Calculated properties

Na2V3O7 (sodium vanadium oxide) [P-3] was studied in r2SCAN+U, where its unit cell volume (72 atoms) equals 974.2 Å³.

Lu2Y2GaN5 (lutetium yttrium gallium nitride) [R-3m] was studied in HSE06 hybrid DFT, where its unit cell volume (hexagonal axes) equals 391.2 Å³ and its number of formula units Z equals 3.